DFT results

We ran r2SCAN on CuRhO2 in No. 194 (calculated at 600 K) and found that its median phonon mean free path for heat conduction is 41 nm, its median v_g of heat-carrying phonons is 3.4 km s⁻¹ and its median lifetime of the phonons responsible for heat conduction is 11 ps.
When MgMnF5 in No. 2 (calculated at 300 K) is calculated with r²SCAN+U, the median phonon mean free path for heat conduction is 6.5 nm, the median v_g of heat-carrying phonons is 2.9 km s⁻¹ and the median lifetime of the phonons responsible for heat conduction is 2.2 ps.
When IrTaO4 in No. 109 (calculated at 300 K) is calculated with r2SCAN, the median phonon mean free path for heat conduction is 82 nm, the median v_g of heat-carrying phonons is 2.8 km s⁻¹ and the median lifetime of the phonons responsible for heat conduction is 21 ps.
We ran r2SCAN on Na5ErMo4O16 in No. 88 (calculated at 300 K) and found that its median phonon mean free path for heat conduction is 19 nm, its median v_g of heat-carrying phonons is 2.3 km s⁻¹ and its median lifetime of the phonons responsible for heat conduction is 8.0 ps.
We ran r2SCAN on CdGa4As4S in No. 160 (calculated at 300 K) and found that its median phonon mean free path for heat conduction is 94 nm, its median v_g of heat-carrying phonons is 2.4 km s⁻¹ and its median lifetime of the phonons responsible for heat conduction is 41 ps.
When Sr2P2TeO9 in P-1 (at 300 K) is calculated with r2SCAN, the median phonon mean free path for heat conduction is 14 nm, the median v_g of heat-carrying phonons is 2.7 km s⁻¹ and the median lifetime of the phonons responsible for heat conduction is 4.4 ps.
When SrAuF6 in No. 2 (calculated at 300 K) is calculated with r2SCAN, the median phonon mean free path for heat conduction is 4.5 nm, the median v_g of heat-carrying phonons is 2.0 km s⁻¹ and the median lifetime of the phonons responsible for heat conduction is 2.3 ps.
When LiSrGaN2 in C2/m (at 300 K) is calculated with r2SCAN, the median phonon mean free path for heat conduction is 45 nm, the median v_g of heat-carrying phonons is 3.2 km s⁻¹ and the median lifetime of the phonons responsible for heat conduction is 11 ps.
We ran r2SCAN on beta-MoSi2 in P6222 (at 600 K) and found that its median phonon mean free path for heat conduction is 19 nm, its median v_g of heat-carrying phonons is 4.4 km s⁻¹ and its median lifetime of the phonons responsible for heat conduction is 4.3 ps.
We ran r²SCAN+U on Mn3O2F4 in No. 136 (calculated at 600 K) and found that its median phonon mean free path for heat conduction is 8.4 nm, its median v_g of heat-carrying phonons is 3.1 km s⁻¹ and its median lifetime of the phonons responsible for heat conduction is 2.2 ps.
We ran r²SCAN+rVV10 on CrVS4 in No. 187 (calculated at 300 K) and found that its median phonon mean free path for heat conduction is 100 nm, its median v_g of heat-carrying phonons is 3.7 km s⁻¹ and its median lifetime of the phonons responsible for heat conduction is 19 ps.
When YPS4 in No. 142 (calculated at 300 K) is calculated with r2SCAN, the median phonon mean free path for heat conduction is 54 nm, the median v_g of heat-carrying phonons is 2.7 km s⁻¹ and the median lifetime of the phonons responsible for heat conduction is 16 ps.
When BaTi4O9 in Pmmn (at 300 K) is calculated with r2SCAN, the median phonon mean free path for heat conduction is 2.2 nm, the median v_g of heat-carrying phonons is 2.6 km s⁻¹ and the median lifetime of the phonons responsible for heat conduction is 0.83 ps.
When DyMoO4F in No. 14 (calculated at 300 K) is calculated with r2SCAN, the median phonon mean free path for heat conduction is 25 nm, the median v_g of heat-carrying phonons is 2.4 km s⁻¹ and the median lifetime of the phonons responsible for heat conduction is 9.0 ps.
We ran r²SCAN+U+rVV10 on CsCrCl3 in No. 15 (calculated at 300 K) and found that its median phonon mean free path for heat conduction is 6.7 nm, its median v_g of heat-carrying phonons is 1.8 km s⁻¹ and its median lifetime of the phonons responsible for heat conduction is 3.5 ps.
We ran r2SCAN on Ba2P2O7 in No. 62 (calculated at 600 K) and found that its median phonon mean free path for heat conduction is 7.7 nm, its median v_g of heat-carrying phonons is 2.3 km s⁻¹ and its median lifetime of the phonons responsible for heat conduction is 2.9 ps.